Calculated properties

r2SCAN+rVV10 predicts that Tl4LaY3Te8 (R-3m) has a volume of the conventional unit cell (hexagonal axes, Z = 3) of 1677 Å³ and a volume per atom of 34.93 Å³.
DFT (LDA) predicts that HfNi2Si2 (I4/mmm) has a volume of the conventional unit cell of 129.1 Å³ and a number of atoms in the cell of 10.
PET-OMAD-S (machine-learned potential) gives hexagonal ReB2 (P63/mmc) a volume of the conventional unit cell (6 atoms) of 53.81 Å³ and a volume per atom of 8.969 Å³.
r2SCAN+rVV10 gives AsScTe (P4/nmm) a volume of the conventional unit cell of 132.2 Å³, a number of formula units Z of 2 and a volume per atom of 22.03 Å³.
PW91 predicts that CdPt2Zn (P4/mmm) has a volume of the conventional unit cell of 64.27 Å³ and a number of atoms in the cell of 4.
PET-OMAD-S (machine-learned potential) gives InGaAl2P4 (R3m) a volume of the conventional unit cell (hexagonal axes, 24 atoms) of 517.1 Å³.
PET-MAD-S 1.6 (machine-learned potential) gives InAl3As3P (Pm) a volume of the conventional unit cell of 188.6 Å³ and a number of formula units Z of 1.
DFT (LDA) gives N10Sc8W (C2/m) a volume of the conventional unit cell of 421.8 Å³ and a number of formula units Z of 2.
DFT (LDA) gives Al5N6Sc (P31m) a volume of the conventional unit cell of 128.2 Å³ and a number of atoms in the cell of 12.
DFT (PBEsol) predicts that BiSc2 (P4/nmm) has a volume of the conventional unit cell (Z = 2) of 142.4 Å³.
OFR2 predicts that AuPdTi4 (Cmmm) has a volume of the conventional unit cell of 194.5 Å³, a number of formula units Z of 2 and a volume per atom of 16.21 Å³.
LAK predicts that CaCoH6Li (F-43m) has a volume of the conventional unit cell (Z = 4) of 316.1 Å³.